Computed values

Calculations on intermetallic BaAlBi₂ (P4/nmm) with r2SCAN+rVV10 yield an orbital-resolved DOS at E_F for Ba 5d (eV⁻¹ per Ba atom) of 0.16, an orbital-resolved DOS at E_F for Al 3p (eV⁻¹ per Al atom) of 0.15, an orbital-resolved DOS at E_F for Bi 6s (eV⁻¹ per Bi atom) of 0.014 and an orbital-resolved DOS at E_F for Bi 6p (eV⁻¹ per Bi atom) of 0.60.
With r2SCAN meta-GGA, we obtain for intermetallic Sc₂Hf₅Zr₅ (C2/m) an orbital-resolved DOS at E_F for Sc 3d (eV⁻¹ per Sc atom) of 0.99, an orbital-resolved DOS at E_F for Hf 5d (eV⁻¹ per Hf atom) of 1.10 and an orbital-resolved DOS at E_F for Zr 4d (eV⁻¹ per Zr atom) of 1.31.
Calculations on Y2Cu3GaAl4 (P-4m2) with r2SCAN meta-GGA yield an orbital-resolved DOS at E_F for Y 4d (eV⁻¹ per Y atom) of 0.69, an orbital-resolved DOS at E_F for Cu 3d (eV⁻¹ per Cu atom) of 0.088, an orbital-resolved DOS at E_F for Ga 4s (eV⁻¹ per Ga atom) of 0.024, an orbital-resolved DOS at E_F for Ga 4p (eV⁻¹ per Ga atom) of 0.20 and an orbital-resolved DOS at E_F for Al 3p (eV⁻¹ per Al atom) of 0.26.
Calculations on Hf3Pt12Au (P4/mmm) with r2SCAN meta-GGA yield an orbital-resolved DOS at E_F for Hf 5d (eV⁻¹ per Hf atom) of 0.15, an orbital-resolved DOS at E_F for Pt 5d (eV⁻¹ per Pt atom) of 0.56 and an orbital-resolved DOS at E_F for Au 5d (eV⁻¹ per Au atom) of 0.26.